compound & symmetry & method & result \\
\hline
SrGeF$_{4}$ & P4/nmm & r2SCAN+rVV10 shifted to the HSE06 gap & refractive index at long wavelengths 1.69; electronic permittivity 2.87; refractive index at 589 nm 1.72; birefringence at long wavelengths 0.075; birefringence at 589 nm 0.087; Abbe number 34 \\
Cs$_{2}$RaNb$_{2}$O$_{7}$ & C2/m & r2SCAN shifted to the HSE06 gap & refractive index at long wavelengths 2.04; electronic permittivity 4.17; refractive index at 589 nm 2.10; birefringence at long wavelengths 0.113; birefringence at 589 nm 0.124; Abbe number 28 \\
KHf$_{2}$N$_{3}$ & Cmcm & r2SCAN shifted to the HSE06 gap & refractive index at long wavelengths 2.50; electronic permittivity 6.23; refractive index at 589 nm 2.62; birefringence at long wavelengths 0.094; birefringence at 589 nm 0.349; onset of direct absorption at 1 per μm 1.74 eV \\
Sr4Zn3F14 & P-62m & r2SCAN shifted to the HSE06 gap & refractive index at long wavelengths 1.49; electronic permittivity 2.23; refractive index at 589 nm 1.50; birefringence at long wavelengths 0.001; birefringence at 589 nm 0.001; Abbe number 100 \\
tantalum pentabromide (TaBr$_{5}$) & C2/m & r2SCAN+rVV10 shifted to the HSE06 gap & refractive index at long wavelengths 2.24; electronic permittivity 5.03; refractive index at 589 nm 2.43; birefringence at long wavelengths 0.127; birefringence at 589 nm 0.197; Abbe number 7.2 \\
PbInBr2F & Pmmn & r2SCAN+rVV10 shifted to the HSE06 gap & refractive index at long wavelengths 2.25; electronic permittivity 5.06; refractive index at 589 nm 2.40; birefringence at long wavelengths 0.135; birefringence at 589 nm 0.173; Abbe number 10 \\
SrHgBr$_{4}$ & I4$_{1}$/a & r2SCAN+rVV10 shifted to the HSE06 gap & refractive index at long wavelengths 2.00; electronic permittivity 3.98; refractive index at 589 nm 2.08; birefringence at long wavelengths 0.071; birefringence at 589 nm 0.086; Abbe number 14 \\
LaCeN$_{2}$I & P2$_{1}$/m & r2SCAN+rVV10 shifted to the HSE06 gap & refractive index at long wavelengths 2.41; electronic permittivity 5.79; refractive index at 589 nm 2.58; birefringence at long wavelengths 0.216; birefringence at 589 nm 0.269; Abbe number 8.2 \\